Computed values

According to r²SCAN+rVV10, Rb₂HgSe₂ in C2/m, monoclinic has a unit cell volume (10 atoms) of 395.6 Å³ and a volume per atom of 39.56 Å³.
At the GGA-PBE level, hexagonal GeO₂ shows a unit-cell volume of 126.2 Å³ and a number of atoms in the cell of 9.
At the HSE level, Sc5Bi4S in I4/mmm shows a unit cell volume (20 atoms) of 502.9 Å³.
According to r²SCAN, Sc₃MgCo₄Si₄ in Pm, monoclinic has a cell volume V of 171.2 Å³ and a number of formula units Z of 1.